DFT results

WMoGeSi₃ [Cmcm] by MACE-MPA-0 (machine-learned potential) -> conventional cell volume (24 atoms) 334.5 Å³
Cs₂MgSn₃Se₈ [P2₁2₁2₁] by MS2 -> volume of the unit cell (Z = 4) 1979 Å³
CdZnS₂ [Pmn2₁] by r2SCAN+SOC -> volume of the conventional unit cell 178.0 Å³, number of formula units Z 2
CsIBr2 [R-3m] by HSEsol -> conventional cell volume (hexagonal axes) 463.2 Å³, number of atoms in the cell 12
SrZrSb₂ [R-3m] by PBEsol -> cell volume V (hexagonal axes) 347.8 Å³, number of formula units Z 3
Ni₃Si₂ [R-3m] by PBEsol -> unit cell volume (hexagonal axes, Z = 6) 357.5 Å³
NbHf₂SiC₄ [P3m1] by PBEsol -> cell volume V (Z = 1) 110.6 Å³, volume per atom 13.82 Å³
Li₂FeO₃ [C2/m] by r2SCAN -> cell volume V 98.16 Å³, number of atoms in the cell 12
Sr2RuNbO6 [P4/mmm] by PET-OMat-S (machine-learned potential) -> volume of the unit cell (10 atoms) 131.2 Å³
GdAg₄Cd [F-43m] by r2SCAN -> unit cell volume 481.2 Å³, number of formula units Z 4, volume per atom 20.05 Å³
Ca₄Au₄AsPBi₂ [P3m1] by SevenNet-0 (machine-learned potential) -> conventional cell volume 292.3 Å³, number of atoms in the cell 12, volume per atom 24.36 Å³
WMo [Cmmm] by PBE -> volume of the conventional unit cell 191.3 Å³, number of formula units Z 6
TiMoBe₄ [F-43m] by r2SCAN -> unit cell volume 254.9 Å³, number of atoms in the cell 24
Ta₂ZrTiSi₂ [C2/m] by vdW-DF2 -> volume of the unit cell 211.6 Å³, number of formula units Z 2, volume per atom 17.63 Å³
Cr₃Rh₇ [Amm2] by r2SCAN -> volume of the conventional unit cell 270.0 Å³, number of atoms in the cell 20, volume per atom 13.50 Å³
MnFeNi2Pt4 [I4/mmm] by PET-OMat-S (machine-learned potential) -> cell volume V (Z = 2) 220.4 Å³